Simulation summary

When the sodium silver arsenide Na2AgAs (space group Cmcm) is calculated with mBJ, the calculated E_g^dir − E_g (mBJ) is 0.16 eV.